First-principles data

Calculations on CaTiTeO6 (P-31c) (at 600 K) with r2SCAN yield a frequency at which the normalised accumulated lattice thermal conductivity for 100 nm crystallites reaches 50% of 81 1/cm and a frequency at which the normalised accumulated lattice thermal conductivity for 100 nm crystallites reaches 90% of 235 1/cm.
With HSE06, we obtain for C₂₂H₂₈CoN₂O₁₀ (No. 2) a computed band-gap energy of 3.18 eV.
With r2SCAN+U, we obtain for CoGa₂IrO₈ (No. 65) a density of states at the Fermi level of 0.26 per eV per atom.
Calculations on Fe₂Co₂Ge (No. 166) with r2SCAN yield a magnetization M of 1.72 Bohr magnetons per atom.